r2SCAN meta-GGA run on AuAgPd2Sc4 (space group R-3m, #166) finished: electrons per atom (filled shells, Sc 3d) = 1.8, band centre from the Fermi level (filled shells, Sc 3d) = -2.24 eV, electrons per atom (filled shells, Pd 4d) = 9.3, band centre from the Fermi level (filled shells, Pd 4d) = -3.47 eV, electrons per atom (filled shells, Ag 4d) = 9.7, band centre from the Fermi level (filled shells, Ag 4d) = -5.58 eV
r2SCAN meta-GGA run on InZn2SbO6 (space group R3, #146) finished: electrons per atom (filled shells, Zn 3d) = 9.9, band centre from the valence band top (filled shells, Zn 3d) = -4.15 eV, electrons per atom (filled shells, In 5s) = 0.5, band centre from the valence band top (filled shells, In 5s) = -5.20 eV, electrons per atom (filled shells, In 5p) = 0.7, band centre from the valence band top (filled shells, In 5p) = -3.75 eV
r²SCAN+rVV10 run on ZnBa2Sb2 (space group Ibam, #72) finished: electrons per atom (filled shells, Ba 5p) = 6.0, band centre from the valence band top (filled shells, Ba 5p) = -13.65 eV, electrons per atom (filled shells, Zn 3d) = 10, band centre from the valence band top (filled shells, Zn 3d) = -7.26 eV, electrons per atom (filled shells, Sb 5s) = 1.8, band centre from the valence band top (filled shells, Sb 5s) = -8.62 eV
r2SCAN meta-GGA run on Ga4Ti3 (space group I4/mmm, #139) finished: electrons per atom (filled shells, Ti 3d) = 2.9, band centre from the Fermi level (filled shells, Ti 3d) = -1.42 eV, electrons per atom (filled shells, Ga 4s) = 1.1, band centre from the Fermi level (filled shells, Ga 4s) = -6.89 eV, electrons per atom (filled shells, Ga 4p) = 2.4, band centre from the Fermi level (filled shells, Ga 4p) = -3.26 eV
r2SCAN meta-GGA run on Pt2HfCa (space group P4/mmm, #123) finished: electrons per atom (filled shells, Hf 5d) = 3.0, band centre from the Fermi level (filled shells, Hf 5d) = -3.58 eV, electrons per atom (filled shells, Pt 5d) = 9.1, band centre from the Fermi level (filled shells, Pt 5d) = -3.63 eV
r2SCAN meta-GGA run on Cu2Ba4Si21 (space group Ama2, #40) finished: electrons per atom (filled shells, Ba 5p) = 6.0, band centre from the Fermi level (filled shells, Ba 5p) = -14.49 eV, electrons per atom (filled shells, Cu 3d) = 9.7, band centre from the Fermi level (filled shells, Cu 3d) = -3.66 eV, electrons per atom (filled shells, Si 3p) = 3.0, band centre from the Fermi level (filled shells, Si 3p) = -4.25 eV
r2SCAN meta-GGA run on Sc6GeAs2S3 (space group C2/m, #12) finished: electrons per atom (filled shells, As 4s) = 1.6, band centre from the Fermi level (filled shells, As 4s) = -11.54 eV, electrons per atom (filled shells, As 4p) = 4.1, band centre from the Fermi level (filled shells, As 4p) = -3.35 eV, electrons per atom (filled shells, S 3p) = 4.8, band centre from the Fermi level (filled shells, S 3p) = -5.22 eV
r2SCAN meta-GGA run on LaFeRuP2 (space group I-4m2) finished: electrons per atom (filled shells, Ru 4d) = 7.5, band centre from the Fermi level (filled shells, Ru 4d) = -3.39 eV, electrons per atom (filled shells, P 3p) = 3.5, band centre from the Fermi level (filled shells, P 3p) = -4.60 eV
r2SCAN meta-GGA run on zircon-type VLuO4 (space group I41/amd, #141) finished: electrons per atom (filled shells, Lu 5d) = 1.1, band centre from the valence band top (filled shells, Lu 5d) = -2.70 eV, electrons per atom (filled shells, Lu 4f) = 14, band centre from the valence band top (filled shells, Lu 4f) = -1.48 eV, electrons per atom (filled shells, V 3d) = 2.9, band centre from the valence band top (filled shells, V 3d) = -3.11 eV
r2SCAN meta-GGA run on CuRh3Y4 (space group P4/mmm, #123) finished: electrons per atom (filled shells, Y 4d) = 2.1, band centre from the Fermi level (filled shells, Y 4d) = -2.43 eV, electrons per atom (filled shells, Rh 4d) = 8.4, band centre from the Fermi level (filled shells, Rh 4d) = -2.46 eV, electrons per atom (filled shells, Cu 3d) = 9.7, band centre from the Fermi level (filled shells, Cu 3d) = -3.30 eV
r2SCAN meta-GGA run on PtEuSi (space group P213, #198) finished: electrons per atom (filled shells, Eu 5d) = 1.6, band centre from the Fermi level (filled shells, Eu 5d) = -2.99 eV, electrons per atom (filled shells, Eu 4f) = 6.8, band centre from the Fermi level (filled shells, Eu 4f) = -0.27 eV, electrons per atom (filled shells, Pt 5d) = 9.0, band centre from the Fermi level (filled shells, Pt 5d) = -4.03 eV
r²SCAN+U run on NiMn3Cm4O12 (space group P-1, #2) finished: electrons per atom (filled shells, Cm 5f) = 7.1, band centre from the valence band top (filled shells, Cm 5f) = -1.85 eV, electrons per atom (filled shells, O 2p) = 4.9, band centre from the valence band top (filled shells, O 2p) = -3.89 eV